First-principles data

At the r²SCAN level, Sc3PTe2 (space group C2/m) shows a P-site Vzz of -0.14 ×10²¹ V/m² and a η of the EFG at P of 0.87.
According to r2SCAN+D3(BJ), C4H9NO4Se (space group Pc) (at 3 GPa) has a V/N of 8.5 Å3/atom.
At the HSE06 level, InVF2 (space group R-3m) shows a computed E_gap of 0.00 eV.
At the r²SCAN level, the (100) surface of Ti6CoCu (space group I4/mmm) (4.2 Å film) shows an E_vac − EF of 4.01 eV.
According to r²SCAN, ordered Hf1.5Zr0.5Ge (space group Fmm2) has an enthalpy of formation of -0.74 eV per atom.
According to r2SCAN+D3(BJ)-ATM, a sheet of Mo2S3Se (space group Pmc21) (2 layers) has a cleavage energy of 0.34 J/m^2.
At the r2SCAN+rVV10 level, MgAs2Se4 (space group R-3m) shows a mean on-site interatomic force constant (IFC) for Mg of 70 N/m, a mean on-site interatomic force constant (IFC) for As of 82 N/m and a mean on-site interatomic force constant (IFC) for Se of 83 N/m.
At the r2SCAN+rVV10 level, CsRbGeI4 (space group I4mm) shows a conduction-band effective mass parallel to the ab plane of 0.13 m_e and an electron effective mass along c of 16 m_e.
According to HSE06, UAsSb (space group P4/nmm) (remark: doubtful: it includes the strain energy of another functional's geometry) has an enthalpy of formation of -0.93 eV per atom.
According to r²SCAN, ZnPb2SnTe4 (space group P2/m) has a mass density of 7.377 g/cm^3, an average nearest-neighbor distance ⟨dNN⟩ of 3.067 Å, a cell parameter a of 7.661 Å, a b of 4.441 Å, a c of 7.770 Å and a β (conventional cell) of 109.2 deg.
According to r2SCAN + spin-orbit coupling, CsTaS3 (space group Pnma) has a band gap Eg including spin-orbit coupling (r2SCAN) of 1.40 eV.
At the r2SCAN with HSE06 band edges level, Ni replacing Li in Li7TaO6 (space group R3) (Wyckoff position 9b at (0.02, 0.73, 0.56)) shows a (3+/2+) triple donor level below the conduction band of 5.84 eV, a (2+/1+) double donor level above the valence band of 1.26 eV, a (2+/1+) double donor level below the conduction band of 4.84 eV, a (1+/0) donor level above the valence band of 3.26 eV and a (1+/0) donor level below the conduction band of 2.83 eV.
At the r²SCAN level, Cd2B2O5 (space group P-1) shows a single-crystal elastic constant C11 of 138 GPa, a single-crystal elastic constant C12 of 78.7 GPa, a single-crystal elastic constant C13 of 101 GPa, a single-crystal elastic constant C22 of 170 GPa, a single-crystal elastic constant C23 of 97.2 GPa and a single-crystal elastic constant C33 of 210 GPa.
At the r²SCAN level, Ag14ZnSn (space group Amm2) shows a Drude plasma frequency of 6.40 eV, a root mean square (RMS) electron velocity on the Fermi surface of 9.87 ×10⁵ m/s, a λ × ρ0 of 13.0 ×10⁻¹⁶ Ω m², a minimum unscreened plasma frequency of 5.92 eV, an ωp,max of 6.68 eV and a ρ0λ along the best axis of 11.5 ×10⁻¹⁶ Ω m².
At the r2SCAN+rVV10 level, a-Si0.95Ba0.05O1.44N0.34 (remark: a learned potential made the glass) shows a ρ of 2.583 g/cm^3, an elastic modulus (E) of 82.983 GPa, a mean coordination of the cations of 4.112, a mean nearest-neighbour bond distance of 1.757 Å and a formation energy E_f of -2.541 eV per atom.
At the PBEsol+D3(BJ) level, ordered Ge0.5Si0.5C (space group P-4m2) shows a V/N of 11.0 Å3/atom.
At the PBEsol level, the (100) surface plane of Sc3GeN (space group P4/mbm) (d_slab = 6.1 Å) shows a density of states within about 0.2 eV of the Fermi energy of 1.192 states/eV per atom.
According to r²SCAN, Ti4Ta2Ge3C3 (space group C2/c) has a computed electronic band gap Eg with SOC included of 0.00 eV.
At the r²SCAN level, Tb2Cu(SO4)2(TeO3)2 (space group P-1) (T = 300 K) shows a median mean free path of heat carriers of 20 nm, a κ-weighted median phonon speed of 2.4 km/s and a τ_median of heat-conducting phonons of 7.7 ps.
According to r2SCAN+rVV10, Pd2AuGaO5 (space group C2/m) has a maximum local magnetic moment of 0.25 Bohr magnetons, a magnetization of 0.02 T, a modulus of the electron spin polarization P(EF) of 33 % and an energy of the lowest non-ferromagnetic order relative to the ferromagnetic state of -8 meV per magnetic atom.
At the HSE06 level, Au2AgNiIn2 (space group C2) shows a lowest ω_opt(Γ) (< 0 if imaginary) of 28.95 1/cm.
At the r²SCAN level, ordered Sr0.5Ca0.5AuGe (space group P-3m1) shows a V/N of 23.8 Å3/atom.
According to r²SCAN, CaAg3 (space group Pmmn) has a real part of the relative permittivity at 633 nm of -15 and an Im(ε) at 633 nm of 5.9.
According to r²SCAN, BaPdZn2 (space group R-3m) (+3.6% biaxial strain in (0001), no Poisson relaxation) has an average nearest-neighbor distance ⟨dNN⟩ of 2.825 Å, a minimum first-shell coordination distance d_min of Ba of 3.270 Å and a longest Ba bond length in the first coordination shell of 3.888 Å.